Simulation summary

r2SCAN meta-GGA gives BaCd$_{2}$ intermetallic (Fd$\bar{3}$m, no. 227) a unit-cell volume of 731.6 Å³, a number of formula units Z of 8 and a volume per atom of 30.48 Å³.
r2SCAN meta-GGA predicts that Yb$_{2}$Ni$_{7}$ intermetallic (R$\bar{3}$m, no. 166) has a unit-cell volume (hexagonal axes, 54 atoms) of 734.9 Å³.
rigid-ion Morse (force field) gives titanium orthosilicate (TiSiO$_{4}$) (Cmmm, no. 65) a unit-cell volume (12 atoms) of 112.4 Å³.
r2SCAN+D3(BJ) gives the cesium sodium aluminum bromide Cs$_{2}$NaAlBr$_{6}$ (Fm$\bar{3}$m, no. 225) a unit-cell volume (40 atoms) of 1262 Å³.
r2SCAN+U gives the manganese chloride Mn$_{3}$Cl$_{8}$ (C2/m, no. 12) a unit-cell volume of 503.6 Å³ and a number of atoms in the cell of 22.
rev-vdW-DF2 gives Mo2S3Se (Cm) a unit-cell volume (12 atoms) of 221.7 Å³.
r2SCAN meta-GGA predicts that the potassium molybdenum sulfide KMo$_{2}$S$_{4}$ (P2, no. 3) has a unit-cell volume (Z = 4) of 606.5 Å³.
r2SCAN meta-GGA gives RbHgCO$_{3}$F (P$\bar{6}$m2, no. 187) a unit-cell volume of 107.7 Å³ and a number of formula units Z of 1.
r2SCAN+rVV10 gives Ca3PbTe2Br4 (Pm) a unit-cell volume of 330.6 Å³, a number of atoms in the cell of 10 and a volume per atom of 33.06 Å³.
HSE06 hybrid DFT predicts that Rb$_{2}$SnClBr$_{5}$ (I4mm, no. 107) has a unit-cell volume of 633.3 Å³ and a number of formula units Z of 2.
EAM (force field) predicts that NiAgCu$_{2}$ intermetallic (P2/m, no. 10) has a unit-cell volume of 53.36 Å³ and a number of formula units Z of 1.
DFT (PBEsol) gives LaYCo$_{2}$ intermetallic (Amm2, no. 38) a unit-cell volume (8 atoms) of 160.9 Å³.
PET-OMAD-S (machine-learned potential) predicts that the rubidium lutetium sulfide RbLuS$_{2}$ (R$\bar{3}$m, no. 166) has a unit-cell volume (hexagonal axes, Z = 3) of 305.1 Å³ and a volume per atom of 25.43 Å³.
PET-OMAD-S (machine-learned potential) predicts that CdMg$_{2}$SeTe$_{2}$ (I$\bar{4}$m2, no. 119) has a unit-cell volume of 373.1 Å³ and a number of atoms in the cell of 12.
PET-MAD-S 1.6 (machine-learned potential) gives the hafnium tantalum palladium antimonide HfTa$_{3}$Pd$_{2}$Sb$_{6}$ (Fmm2, no. 42) a unit-cell volume of 1000 Å³ and a number of formula units Z of 4.
r2SCANh predicts that Zn$_{7}$In$_{8}$Al$_{8}$SnO$_{32}$ (Fmm2, no. 42) has a unit-cell volume (224 atoms) of 2601 Å³.
r2SCAN+rVV10 gives the magnesium cadmium oxide Mg$_{5}$CdO$_{6}$ (C2/m, no. 12) a unit-cell volume of 238.3 Å³, a number of atoms in the cell of 24 and a volume per atom of 9.930 Å³.
WC predicts that the cadmium zinc oxide CdZn$_{3}$O$_{4}$ (Cm, no. 8) has a unit-cell volume of 205.0 Å³, a number of formula units Z of 2 and a volume per atom of 12.81 Å³.
revTPSS predicts that Pd (Fm-3m) has a unit-cell volume of 58.34 Å³, a number of atoms in the cell of 4 and a volume per atom of 14.59 Å³.
DFT (PBE) predicts that SiC (P3m1) has a unit-cell volume of 65.46 Å³ and a number of atoms in the cell of 6.
r2SCAN+rVV10 predicts that the tantalum tungsten oxide Ta$_{2}$WO$_{8}$ (Cmcm, no. 63) has a unit-cell volume of 608.1 Å³, a number of formula units Z of 4 and a volume per atom of 13.82 Å³.
HSE06 hybrid DFT gives the gold mercury aluminum sulfide AuHg$_{2}$AlS$_{4}$ (I$\bar{4}$2m, no. 121) a unit-cell volume (Z = 2) of 373.5 Å³ and a volume per atom of 23.34 Å³.
HSE12s gives the iron iridium silicide FeIrSi$_{8}$ (Cmmm, no. 65) a unit-cell volume of 295.3 Å³ and a number of formula units Z of 2.
rVV10 gives the scandium titanium oxide ScTiO (P4/nmm, no. 129) a unit-cell volume (6 atoms) of 81.28 Å³.